First-principles data

MgSr2H6 in P-3m1, #164
functional: r²SCAN+rVV10
electron effective mass for density of states calculations: 1.48 m_0
effective electron mass mn* in the direction of lowest mass: 0.39 m_0
electron effective mass in the heaviest direction: 0.54 m_0
energy separation to the next conduction band at the CBM: 1.20 eV
density of states effective mass of holes mdh: 2.09 m_0
effective hole mass mh* along the direction of smallest mass: 0.32 m_0

LiSbTeO6 in R3, #146
functional: DFT-r2SCAN
electron effective mass for density of states calculations: 0.53 m_0
effective electron mass mn* in the direction of lowest mass: 0.42 m_0
electron effective mass in the heaviest direction: 0.62 m_0
energy separation to the next conduction band at the CBM: 5.00 eV
density of states effective mass of holes mdh: 10.74 m_0
effective hole mass mh* along the direction of smallest mass: 2.97 m_0

BaHf2SnO6 in R3m
functional: r²SCAN+rVV10
electron effective mass for density of states calculations: 1.86 m_0
effective electron mass mn* in the direction of lowest mass: 0.82 m_0
electron effective mass in the heaviest direction: 0.82 m_0
energy separation to the next conduction band at the CBM: 0.00 eV
density of states effective mass of holes mdh: 8.03 m_0
effective hole mass mh* along the direction of smallest mass: 1.15 m_0

Ga2BaTe4 in I-4, #82
functional: r²SCAN+rVV10
electron effective mass for density of states calculations: 1.44 m_0
effective electron mass mn* in the direction of lowest mass: 0.78 m_0
electron effective mass in the heaviest direction: 1.81 m_0
energy separation to the next conduction band at the CBM: 0.16 eV
density of states effective mass of holes mdh: 2.01 m_0
effective hole mass mh* along the direction of smallest mass: 0.74 m_0

PbMn2As2 in P-3m1, #164
functional: r²SCAN+rVV10
electron effective mass for density of states calculations: 1.40 m_0
effective electron mass mn* in the direction of lowest mass: 0.23 m_0
electron effective mass in the heaviest direction: 0.95 m_0
energy separation to the next conduction band at the CBM: 0.74 eV
density of states effective mass of holes mdh: 2.25 m_0
effective hole mass mh* along the direction of smallest mass: 0.49 m_0

CrGaO3 in R3c, #161
functional: r²SCAN+U
electron effective mass for density of states calculations: 3.09 m_0
smallest vertical gap to the next band up among states near the conduction band edge: 0.38 eV
effective electron mass mn* in the direction of lowest mass: 1.84 m_0
electron effective mass in the heaviest direction: 2.88 m_0
energy separation to the next conduction band at the CBM: 0.58 eV
density of states effective mass of holes mdh: 5.42 m_0

GaAgTeSe in Cc, #9
functional: r²SCAN+rVV10
electron effective mass for density of states calculations: 0.09 m_0
effective electron mass mn* in the direction of lowest mass: 0.09 m_0
electron effective mass in the heaviest direction: 0.11 m_0
energy separation to the next conduction band at the CBM: 1.56 eV
density of states effective mass of holes mdh: 0.45 m_0
effective hole mass mh* along the direction of smallest mass: 0.20 m_0

RbSbO2 in C2/c
functional: DFT-r2SCAN
electron effective mass for density of states calculations: 1.08 m_0
effective electron mass mn* in the direction of lowest mass: 0.66 m_0
electron effective mass in the heaviest direction: 1.80 m_0
energy separation to the next conduction band at the CBM: 1.59 eV
density of states effective mass of holes mdh: 7.05 m_0
effective hole mass mh* along the direction of smallest mass: 1.15 m_0

Ga4FeAs4Se in Cm, #8
functional: r²SCAN+rVV10
electron effective mass for density of states calculations: 2.44 m_0
effective electron mass mn* in the direction of lowest mass: 1.05 m_0
electron effective mass in the heaviest direction: 14.84 m_0
energy separation to the next conduction band at the CBM: 0.30 eV
density of states effective mass of holes mdh: 0.92 m_0
effective hole mass mh* along the direction of smallest mass: 0.23 m_0

TiNaON in Pmmn, #59
functional: DFT-r2SCAN
electron effective mass for density of states calculations: 1.28 m_0
effective electron mass mn* in the direction of lowest mass: 0.21 m_0
energy separation to the next conduction band at the CBM: 1.98 eV
density of states effective mass of holes mdh: 1.69 m_0
effective hole mass mh* along the direction of smallest mass: 0.27 m_0
splitting between the top two valence bands at the VBM: 0.63 eV

MnRbSb in P4/nmm, #129
functional: DFT-r2SCAN
electron effective mass for density of states calculations: 1.27 m_0
effective electron mass mn* in the direction of lowest mass: 0.82 m_0
electron effective mass in the heaviest direction: 1.09 m_0
energy separation to the next conduction band at the CBM: 0.07 eV
density of states effective mass of holes mdh: 2.73 m_0
effective hole mass mh* along the direction of smallest mass: 0.62 m_0

FeLi4As2 in Pma2, #28
functional: DFT-r2SCAN
electron effective mass for density of states calculations: 5.30 m_0
effective electron mass mn* in the direction of lowest mass: 2.12 m_0
electron effective mass in the heaviest direction: 7.89 m_0
energy separation to the next conduction band at the CBM: 0.12 eV
density of states effective mass of holes mdh: 1.48 m_0
effective hole mass mh* along the direction of smallest mass: 0.54 m_0

Cu3TlO2 in P-3m1, #164
functional: DFT-r2SCAN
electron effective mass for density of states calculations: 1.322 m_0
effective electron mass mn* in the direction of lowest mass: 0.545 m_0
electron effective mass in the heaviest direction: 0.775 m_0
energy separation to the next conduction band at the CBM: 1.73 eV
density of states effective mass of holes mdh: 2.61 m_0
effective hole mass mh* along the direction of smallest mass: 0.939 m_0

BiRb2F5 in P4mm, #99
functional: DFT-r2SCAN
electron effective mass for density of states calculations: 1.42 m_0
effective electron mass mn* in the direction of lowest mass: 0.31 m_0
electron effective mass in the heaviest direction: 3.50 m_0
energy separation to the next conduction band at the CBM: 0.91 eV
density of states effective mass of holes mdh: 3.54 m_0
effective hole mass mh* along the direction of smallest mass: 0.85 m_0

In3SBr7 in P3m1, #156
functional: r²SCAN+rVV10
electron effective mass for density of states calculations: 0.31 m_0
effective electron mass mn* in the direction of lowest mass: 0.29 m_0
electron effective mass in the heaviest direction: 0.40 m_0
energy separation to the next conduction band at the CBM: 0.44 eV
density of states effective mass of holes mdh: 13.15 m_0
effective hole mass mh* along the direction of smallest mass: 2.71 m_0

AgRb2SbI6 in R-3, #148
functional: r²SCAN+rVV10
electron effective mass for density of states calculations: 0.67 m_0
effective electron mass mn* in the direction of lowest mass: 0.29 m_0
electron effective mass in the heaviest direction: 0.34 m_0
energy separation to the next conduction band at the CBM: 1.85 eV
density of states effective mass of holes mdh: 1.07 m_0
effective hole mass mh* along the direction of smallest mass: 0.39 m_0

rock salt barium telluride in Fm-3m, #225
functional: r²SCAN+rVV10
electron effective mass for density of states calculations: 0.96 m_0
effective electron mass mn* in the direction of lowest mass: 0.38 m_0
electron effective mass in the heaviest direction: 0.38 m_0
energy separation to the next conduction band at the CBM: 3.10 eV
density of states effective mass of holes mdh: 1.60 m_0
effective hole mass mh* along the direction of smallest mass: 0.64 m_0

CdCl2-type NiI2 in R-3m
functional: r²SCAN+rVV10
electron effective mass for density of states calculations: 5.91 m_0
effective electron mass mn* in the direction of lowest mass: 1.18 m_0
electron effective mass in the heaviest direction: 13.99 m_0
energy separation to the next conduction band at the CBM: 0.45 eV
density of states effective mass of holes mdh: 3.97 m_0
effective hole mass mh* along the direction of smallest mass: 1.12 m_0

AuBiCs2Br6 in Fm-3m, #225
functional: r²SCAN+rVV10
electron effective mass for density of states calculations: 0.59 m_0
effective electron mass mn* in the direction of lowest mass: 0.23 m_0
electron effective mass in the heaviest direction: 0.23 m_0
energy separation to the next conduction band at the CBM: 3.14 eV
density of states effective mass of holes mdh: 0.84 m_0
effective hole mass mh* along the direction of smallest mass: 0.30 m_0

chalcopyrite silver indium telluride
functional: r²SCAN+rVV10
electron effective mass for density of states calculations: 0.07 m_0
effective electron mass mn* in the direction of lowest mass: 0.07 m_0
electron effective mass in the heaviest direction: 0.08 m_0
energy separation to the next conduction band at the CBM: 1.60 eV
density of states effective mass of holes mdh: 0.57 m_0
effective hole mass mh* along the direction of smallest mass: 0.39 m_0

Mn2SrSb2 in P-3m1, #164
functional: DFT-r2SCAN
electron effective mass for density of states calculations: 2.13 m_0
effective electron mass mn* in the direction of lowest mass: 0.67 m_0
electron effective mass in the heaviest direction: 1.21 m_0
energy separation to the next conduction band at the CBM: 0.90 eV
density of states effective mass of holes mdh: 0.84 m_0
effective hole mass mh* along the direction of smallest mass: 0.32 m_0

LiCaSb in Pnma
functional: r²SCAN+rVV10
electron effective mass for density of states calculations: 0.92 m_0
effective electron mass mn* in the direction of lowest mass: 0.26 m_0
electron effective mass in the heaviest direction: 1.08 m_0
energy separation to the next conduction band at the CBM: 0.59 eV
density of states effective mass of holes mdh: 0.35 m_0
effective hole mass mh* along the direction of smallest mass: 0.15 m_0

Nb2SrLi2O7 in I4/mmm, #139
functional: DFT-r2SCAN
electron effective mass for density of states calculations: 1.23 m_0
effective electron mass mn* in the direction of lowest mass: 0.31 m_0
energy separation to the next conduction band at the CBM: 0.09 eV
density of states effective mass of holes mdh: 4.21 m_0
effective hole mass mh* along the direction of smallest mass: 2.32 m_0
largest principal effective mass of holes: 6.48 m_0

Ge3Te2Se in P3m1
functional: r²SCAN+D4
electron effective mass for density of states calculations: 0.90 m_0
smallest vertical gap to the next band up among states near the conduction band edge: 0.24 eV
effective electron mass mn* in the direction of lowest mass: 0.12 m_0
electron effective mass in the heaviest direction: 0.35 m_0
energy separation to the next conduction band at the CBM: 0.33 eV
density of states effective mass of holes mdh: 1.98 m_0

LiMnSb in R-3m
functional: DFT-r2SCAN
electron effective mass for density of states calculations: 2.93 m_0
effective electron mass mn* in the direction of lowest mass: 1.13 m_0
electron effective mass in the heaviest direction: 1.28 m_0
energy separation to the next conduction band at the CBM: 0.32 eV
density of states effective mass of holes mdh: 1.52 m_0
effective hole mass mh* along the direction of smallest mass: 0.35 m_0

CaAl2Si2-type Cd2BaAs2
functional: r²SCAN+rVV10
electron effective mass for density of states calculations: 0.43 m_0
effective electron mass mn* in the direction of lowest mass: 0.09 m_0
electron effective mass in the heaviest direction: 4.70 m_0
energy separation to the next conduction band at the CBM: 1.16 eV
density of states effective mass of holes mdh: 0.71 m_0
effective hole mass mh* along the direction of smallest mass: 0.30 m_0

montroydite (HgO) in Pnma
functional: DFT-r2SCAN
electron effective mass for density of states calculations: 2.61 m_0
effective electron mass mn* in the direction of lowest mass: 0.59 m_0
electron effective mass in the heaviest direction: 3.67 m_0
energy separation to the next conduction band at the CBM: 1.72 eV
density of states effective mass of holes mdh: 4.77 m_0
effective hole mass mh* along the direction of smallest mass: 0.78 m_0

rubidium magnesium iodide in P6_3/mmc, #194
functional: r²SCAN+rVV10
electron effective mass for density of states calculations: 0.80 m_0
effective electron mass mn* in the direction of lowest mass: 0.51 m_0
electron effective mass in the heaviest direction: 0.52 m_0
energy separation to the next conduction band at the CBM: 0.88 eV
density of states effective mass of holes mdh: 0.97 m_0
effective hole mass mh* along the direction of smallest mass: 0.86 m_0

SnPbS2 in P2_1, #4
functional: r²SCAN+rVV10
electron effective mass for density of states calculations: 1.13 m_0
effective electron mass mn* in the direction of lowest mass: 0.21 m_0
electron effective mass in the heaviest direction: 0.43 m_0
energy separation to the next conduction band at the CBM: 0.34 eV
density of states effective mass of holes mdh: 0.45 m_0
effective hole mass mh* along the direction of smallest mass: 0.24 m_0

Bi2Ni2TiMg in I-42d, #122
functional: r²SCAN+rVV10
electron effective mass for density of states calculations: 3.07 m_0
effective electron mass mn* in the direction of lowest mass: 0.81 m_0
electron effective mass in the heaviest direction: 4.26 m_0
energy separation to the next conduction band at the CBM: 0.08 eV
density of states effective mass of holes mdh: 0.83 m_0
effective hole mass mh* along the direction of smallest mass: 0.67 m_0

TlSeH in P2_1/m, #11
functional: DFT-r2SCAN
electron effective mass for density of states calculations: 0.31 m_0
effective electron mass mn* in the direction of lowest mass: 0.25 m_0
electron effective mass in the heaviest direction: 0.40 m_0
energy separation to the next conduction band at the CBM: 0.42 eV
density of states effective mass of holes mdh: 0.58 m_0
effective hole mass mh* along the direction of smallest mass: 0.26 m_0

tetragonal platinum(II) sulfide
functional: r²SCAN+D4
electron effective mass for density of states calculations: 1.15 m_0
smallest vertical gap to the next band up among states near the conduction band edge: 0.84 eV
effective electron mass mn* in the direction of lowest mass: 0.65 m_0
electron effective mass in the heaviest direction: 1.21 m_0
energy separation to the next conduction band at the CBM: 0.84 eV
density of states effective mass of holes mdh: 3.13 m_0